Computed values

[r2SCAN+rVV10] NiBr₂F₈ (space group P1̄): electron effective mass mn* (density of states) = 7.3 m_0, effective density of states in the conduction band at 300 K = 5e+20 cm^-3, splitting between the lowest CB and the next like-spin CB = 0.01 eV, hole DOS mass mdh = 20 m_0, 300 K effective density of valence-band states NV = 2.2e+21 cm^-3, valence-band separation Ev1 − Ev2 within the VBM spin channel = 0.09 eV